DFT results

| compound | symmetry | system | method | result |
|---|---|---|---|---|
| PbGeP₂O₈ | C2/c, monoclinic | 300 K | r2SCAN meta-GGA | median speed (heat carriers along the worst direction) 1.5 km/s; median lifetime (heat carriers along the worst direction) 2.6 ps |
| Bi₂Sr₂O₂S₃ | C2/m, monoclinic | 300 K | r2SCAN meta-GGA | median speed (heat carriers along the worst direction) 1.2 km/s; median lifetime (heat carriers along the worst direction) 8.9 ps |
| ScYOSe₂ | P4/nmm, tetragonal | 300 K | r2SCAN meta-GGA | median speed (heat carriers along the worst direction) 1.9 km/s; median lifetime (heat carriers along the worst direction) 17 ps |
| ZnErCsSe₃ | Cmcm, orthorhombic | 600 K | r2SCAN+rVV10 | median speed (heat carriers along the best direction) 1.3 km/s; median lifetime (heat carriers along the best direction) 4.5 ps |
| BaNb4O6 | P4/mmm | at 300 K | r2SCAN meta-GGA | median speed (heat carriers along the best direction) 2.4 km/s; median lifetime (heat carriers along the best direction) 7.9 ps |
| AuCaAs | P6₃/mmc, hexagonal | 300 K | r2SCAN meta-GGA | median speed (heat carriers along the worst direction) 1.1 km/s; median lifetime (heat carriers along the worst direction) 7.3 ps |
| Ga₅As₃S₃ | Pmm2, orthorhombic | 300 K | r2SCAN meta-GGA | median speed (heat carriers along the best direction) 2.0 km/s; median lifetime (heat carriers along the best direction) 42 ps |
| CrCaP₂O₇ | P1̄, triclinic | 300 K | r2SCAN+U | median speed (heat carriers along the worst direction) 1.8 km/s; median lifetime (heat carriers along the worst direction) 2.6 ps |
| Ba2MgZrS5 | Cmc21 | at 300 K | r2SCAN+rVV10 | median speed (heat carriers along the best direction) 1.6 km/s; median lifetime (heat carriers along the best direction) 6.1 ps |
| LiP | P2₁/c, monoclinic | 300 K | r2SCAN meta-GGA | median speed (heat carriers along the worst direction) 2.3 km/s; median lifetime (heat carriers along the worst direction) 3.2 ps |
| anatase HfO2 | I41/amd | at 300 K | r2SCAN meta-GGA | median speed (heat carriers along the best direction) 2.2 km/s; median lifetime (heat carriers along the best direction) 11 ps |
| K2Zr(BO3)2 | R-3m | at 300 K | r2SCAN meta-GGA | median speed (heat carriers along the best direction) 2.4 km/s; median lifetime (heat carriers along the best direction) 2.9 ps |
| Mg2MnO4 | Cmmm | at 600 K | r2SCAN+U | median speed (heat carriers along the worst direction) 3.4 km/s; median lifetime (heat carriers along the worst direction) 3.0 ps |
| Hf₂La₂O₅S₂ | I4/mmm, tetragonal | 600 K | r2SCAN meta-GGA | median speed (heat carriers along the worst direction) 2.0 km/s; median lifetime (heat carriers along the worst direction) 23 ps |
| InSe | C2/m, monoclinic | 300 K | r2SCAN+rVV10 | median speed (heat carriers along the best direction) 1.5 km/s; median lifetime (heat carriers along the best direction) 23 ps |
| InAuS₂ | R3̄m, rhombohedral | 600 K | r2SCAN meta-GGA | median speed (heat carriers along the worst direction) 1.4 km/s; median lifetime (heat carriers along the worst direction) 22 ps |